DFT results

crystal, symmetry, case, method, result
Y3Ir6P5, Pmmn, -, r²SCAN, theoretical bandgap energy 0.00 eV
monoclinic CsH2RbS2, Pm, +0.75% biaxial strain in the (100) plane, r²SCAN, mean atomic volume 29.3 Å3/atom